| Crystal | Space group | Theory | Rms displacement at 298 K (Se, a) [Å] | Rms displacement at 298 K (Se, b) [Å] | Rms displacement at 298 K (Se, c) [Å] |
|---|---|---|---|---|---|
| K2PdSe2 | Immm | r2SCAN+rVV10 | 0.097 | 0.092 | 0.140 |